Computed values

KS8 [I-4m2] by MACE-MPA-0 (machine-learned potential) → unit cell volume (Z = 2) 588.0 Å³
Ga2AlAs3 [P3m1] by PW91 → cell volume 142.6 Å³, number of atoms in the cell 6
In2GeS [Fdd2] by PET-OMat-S (machine-learned potential) → unit cell volume 930.3 Å³, number of formula units Z 8
RaBa(O2)2 [C2/m] by r2SCAN+rVV10 → unit-cell volume 205.2 Å³, number of formula units Z 2
VNi2Sn [P21/m] by PBEsol → unit cell volume 107.6 Å³, number of atoms in the cell 8
CdHg2S3 [Cc] by PBEsol+D3(BJ) → volume of the conventional unit cell (24 atoms) 590.6 Å³
NbSe2H [R3m] by PET-MAD-S 1.6+D3(BJ) (machine-learned potential) → unit cell volume (hexagonal axes) 199.4 Å³, number of atoms in the cell 12
LiCa3AlAs2S2 [P2/m] by r2SCAN+rVV10 → unit cell volume (18 atoms) 390.8 Å³
MgTa2O6 (magnesium ditantalate) [C2/m] by r2SCAN → volume of the conventional unit cell 222.7 Å³, number of atoms in the cell 18
ScSnSbS5 [P-1] by r2SCAN+rVV10 → unit-cell volume (Z = 2) 380.0 Å³
TiMnPd4 [C2/m] by r2SCAN → unit cell volume 179.4 Å³, number of formula units Z 2, volume per atom 14.95 Å³
Pb2MgWO6 [Pmn21] by r2SCAN → volume of the unit cell (20 atoms) 260.2 Å³
Ac2Si2S7 [P-1] by r2SCAN → unit-cell volume (Z = 4) 1132 Å³
hcp elemental terbium [P63/mmc] by RPBE → unit cell volume 67.98 Å³, number of atoms in the cell 2
AuInSn [F-43m] by N12 → unit-cell volume (12 atoms) 291.7 Å³
ordered Ga0.6Al0.4As [Cm] by PBE → cell volume V (20 atoms) 477.6 Å³
Sc2RhIr [P4/mmm] by r2SCAN → conventional cell volume 66.36 Å³, number of atoms in the cell 4
MgAu5Al2 [Cmmm] by r2SCAN → unit-cell volume (Z = 2) 266.8 Å³
RbMoO3(OH) [P1] by r2SCAN → unit cell volume (Z = 1) 104.2 Å³
TaWTe4 [P-6m2] by LDA → unit-cell volume (Z = 1) 146.2 Å³, volume per atom 24.36 Å³
Cr3ReFe2Al2 [Fmmm] by r2SCAN → unit cell volume 382.0 Å³, number of formula units Z 4, volume per atom 11.94 Å³
In2Ti6N7 [R-3m] by r2SCAN → unit cell volume (hexagonal axes, Z = 3) 515.7 Å³, volume per atom 11.46 Å³
LuGeS [P4/nmm] by AM05+U → cell volume V 114.8 Å³, number of formula units Z 2, volume per atom 19.14 Å³
CSi5 [Amm2] by r2SCAN → unit cell volume (Z = 4) 400.8 Å³